Computed values

Crystal & Symmetry & Theory & Estimated depth of the Ce³⁺ 5d level below the conduction band edge [eV] \\
\hline
Ba$_3$Ga$_2$N$_4$ & Pnna, orthorhombic & r²SCAN+U, at the ground state's structure & 0.12 \\
LaGdCl$_6$ & R3, rhombohedral & r²SCAN+U, at the ground state's structure & 0.91 \\